PdSSe (P2_13) by DFT-PBEsol → logarithmic average phonon frequency ω_log 14.0 meV, λ_L (clean limit) 82 nm, intrinsic coherence length ξ_0 23 nm, relative spread of the superconducting gap Δ_k across the Fermi surface 21 %, λ_ep⟨(ħω)²⟩ 352 meV²